{"compound": "monoclinic YSc2AlN4", "space_group": "C2", "method": "GGA-PBEsol", "unit cell volume (Z = 4) [Å³]": 363.8, "volume per atom [Å³]": 11.37}